Simulation summary

formula, system, theory, remark, "association energy (C_O•••••• + S_O•• -> (C_O–S_O)••••••••, isolated defects minus complex) [eV]"
monoclinic HfO2, complex of a S-for-O substitution and a C-for-O substitution, PBE0, the host may rearrange around C_O–S_O(+8); C_O–S_O(+8) may not be converged; the host may rearrange around C_O(+6); C_O(+6) may not be converged; a level of C_O–S_O may be missing, -1.05